DFT results

crystal	space group	theory	cell volume [Å³]	number of formula units Z	volume per atom [Å³]
Ag2SbGaSe4	C2	PBEsol	433.2	2	27.07